Crystal & Space group & Method & Density of states at the Fermi energy [per eV per atom] \\
\hline
AuCuMg2 & Fm-3m & r2SCAN & 0.27 \\
Mg2PtSi & P63/mmc & r2SCAN & 0.20 \\
Ag$_4$Ca$_5$Ga & P4/mmm & r2SCAN & 0.62 \\
InTa2Te4 & Imm2 & r²SCAN+rVV10 & 0.49 \\
MnPd2Cu & I4/mmm & r2SCAN & 0.35 \\
AgPd$_4$Y & F$\bar{4}$3m & r2SCAN & 0.76 \\
B$_4$CrHo & Pbam & r2SCAN & 0.038 \\
Cu2LuGdGe2 & P3m1 & r2SCAN & 0.15 \\
NiPd2 & I4/mmm & r2SCAN & 0.84 \\
AgBa$_2$Si & Amm2 & r2SCAN & 0.60 \\
Ga$_2$La$_3$ & C2/c & r2SCAN & 0.56 \\
CuInPdZn & F$\bar{4}$3m & r2SCAN & 0.26 \\
As$_3$SiTe$_4$Y$_8$ & R$\bar{3}$m & r²SCAN+rVV10 & 0.34 \\
CaPd2Ga2 & I4/mmm & r2SCAN & 0.44 \\
Ag$_4$Ba$_2$Sb$_3$Sn & P$\bar{4}$m2 & r²SCAN+rVV10 & 0.31 \\
Al$_2$BaIrMg & P4/mmm & r2SCAN & 0.33 \\
Au$_4$Ba$_3$Ga$_2$Mg$_2$ & P$\bar{3}$m1 & r2SCAN & 0.60 \\
B$_2$Fe$_5$V$_3$ & P4/mbm & r2SCAN & 0.38 \\
Ni$_3$PtSi$_4$Y$_2$ & P$\bar{4}$m2 & r2SCAN & 0.40 \\
GaHZr & Pnma & r2SCAN & 0.14 \\
GeIn$_4$S$_3$ & Pmmn & r²SCAN+rVV10 & 0.20 \\
CuC$_5$O$_2$N$_2$H$_3$Br & Pmc2$_1$ & r²SCAN+rVV10 & 0.12 \\
AsNi$_7$ & Fm$\bar{3}$m & r2SCAN & 0.89 \\
Ag$_3$Ga$_3$La & P2$_1$/m & r2SCAN & 0.37 \\